{"formula": "CdHg₂Te₂S", "sg": "Cmc2₁", "xc": "r²SCAN+rVV10", "unit cell volume (24 atoms) [Å³]": 749.8}
{"formula": "In₂Ni₄Au₃", "sg": "C2/m", "xc": "SevenNet-l3i5 (machine-learned potential)", "unit cell volume [Å³]": 277.9, "number of atoms in the cell": 18}